formula & space group & case & functional & result \\
\hline
monoclinic Mo₃VS₆Se₂ & Cm & neutral vacant S site (site 6 of 6), 24-site supercell & LDA & average DOS within approximately ±0.4 eV of the Fermi level 0.285 states/eV per atom; net spin magnetization integrated over the cell 0.001 Bohr magnetons; highest spin magnetic moment among all atomic sites 0.001 Bohr magnetons \\
orthorhombic RhCoNi₄Al₆ intermetallic & Pmm2 & - & HSE12s & average DOS within approximately ±0.4 eV of the Fermi level 0.176 states/eV per atom; DOS spin polarization near EF 21.91 %; highest spin magnetic moment among all atomic sites 1.642 Bohr magnetons \\
monoclinic lanthanum gallium lead germanide La₄Ga₂Pb₃Ge₃ & C2 & - & HISS & average DOS within approximately ±0.4 eV of the Fermi level 0.366 states/eV per atom \\
Mg3Y3IrCuZn & P3 & neutral Mg vacancy, 27-atom cell & vdW-DF-C09 & average DOS within approximately ±0.4 eV of the Fermi level 0.781 states/eV per atom \\